Formula  Space group  Functional  Result
C₁₀H₈N₄O₁₄SYb₂  C2/c, #15  r2SCAN+rVV10  per-atom electron population of the occupied Yb(5d) states 1.2; DOS-weighted average of E − E_VBM over occupied Yb 5d states -4.23 eV; per-atom electron population of the occupied Yb(4f) states 13; DOS-weighted average of E − E_VBM over occupied Yb 4f states -1.39 eV; per-atom electron population of the occupied C(2p) states 2.3; DOS-weighted average of E − E_VBM over occupied C 2p states -5.51 eV
Pd₅Pt₆Au  Immm, #71  r2SCAN  per-atom electron population of the occupied Pd(4d) states 9.2; normalized first moment of the occupied Pd 4d projected density of states about EF -2.71 eV; per-atom electron population of the occupied Pt(5d) states 9.0; normalized first moment of the occupied Pt 5d projected density of states about EF -3.04 eV; per-atom electron population of the occupied Au(5d) states 9.7; normalized first moment of the occupied Au 5d projected density of states about EF -4.32 eV
Ba₃B₂S₆  C2/m, #12  r2SCAN+rVV10  per-atom electron population of the occupied Ba(5p) states 6.0; DOS-weighted average of E − E_VBM over occupied Ba 5p states -12.28 eV; per-atom electron population of the occupied B(2p) states 2.3; per-atom electron population of the occupied S(3p) states 4.9; DOS-weighted average of E − E_VBM over occupied S 3p states -2.13 eV
BaB4S7  Pmn21  r2SCAN  per-atom electron population of the occupied Ba(5p) states 6.0; DOS-weighted average of E − E_VBM over occupied Ba 5p states -11.89 eV; per-atom electron population of the occupied B(2p) states 2.3; per-atom electron population of the occupied S(3p) states 4.4; DOS-weighted average of E − E_VBM over occupied S 3p states -3.04 eV
LaCu₁₀In  Pmmm, #47  r2SCAN  per-atom electron population of the occupied In(5s) states 1.4; normalized first moment of the occupied In 5s projected density of states about EF -5.64 eV; per-atom electron population of the occupied In(5p) states 2.6; normalized first moment of the occupied In 5p projected density of states about EF -3.47 eV
C₁₅H₁₆N₂O₅S  P-1, #2  r2SCAN+rVV10  per-atom electron population of the occupied C(2p) states 2.6; DOS-weighted average of E − E_VBM over occupied C 2p states -5.43 eV; per-atom electron population of the occupied H(1s) states 0.6; DOS-weighted average of E − E_VBM over occupied H 1s states -5.60 eV; per-atom electron population of the occupied O(2p) states 4.4; DOS-weighted average of E − E_VBM over occupied O 2p states -4.52 eV
BaTaAsO6  P312  r2SCAN  per-atom electron population of the occupied As(4p) states 1.1; DOS-weighted average of E − E_VBM over occupied As 4p states -5.04 eV; per-atom electron population of the occupied O(2p) states 5.0; DOS-weighted average of E − E_VBM over occupied O 2p states -2.10 eV
EuIr₂Si₂  I4/mmm, #139  r2SCAN  per-atom electron population of the occupied Si(3p) states 2.7; normalized first moment of the occupied Si 3p projected density of states about EF -4.31 eV
Sc6Rh5Ga  Immm  r2SCAN  per-atom electron population of the occupied Sc(3d) states 1.8; normalized first moment of the occupied Sc 3d projected density of states about EF -2.45 eV; per-atom electron population of the occupied Rh(4d) states 8.4; normalized first moment of the occupied Rh 4d projected density of states about EF -2.80 eV; per-atom electron population of the occupied Ga(4s) states 1.3; normalized first moment of the occupied Ga 4s projected density of states about EF -6.81 eV
Sc₃CuSe  C2/m, #12  r2SCAN  per-atom electron population of the occupied Sc(3d) states 1.9; normalized first moment of the occupied Sc 3d projected density of states about EF -1.63 eV; per-atom electron population of the occupied Cu(3d) states 9.7; normalized first moment of the occupied Cu 3d projected density of states about EF -3.50 eV; per-atom electron population of the occupied Se(4p) states 4.7; normalized first moment of the occupied Se 4p projected density of states about EF -4.97 eV
ScZr₂Zn₉  R-3m, #166  r2SCAN  per-atom electron population of the occupied Sc(3d) states 2.2; normalized first moment of the occupied Sc 3d projected density of states about EF -1.47 eV; per-atom electron population of the occupied Zr(4d) states 3.6; normalized first moment of the occupied Zr 4d projected density of states about EF -1.63 eV; per-atom electron population of the occupied Zn(3d) states 10; normalized first moment of the occupied Zn 3d projected density of states about EF -7.55 eV
V₄NiRh₄  I4/mmm, #139  r2SCAN  per-atom electron population of the occupied V(3d) states 3.8; normalized first moment of the occupied V 3d projected density of states about EF -2.13 eV; per-atom electron population of the occupied Ni(3d) states 8.8; normalized first moment of the occupied Ni 3d projected density of states about EF -2.20 eV; per-atom electron population of the occupied Rh(4d) states 8.2; normalized first moment of the occupied Rh 4d projected density of states about EF -3.49 eV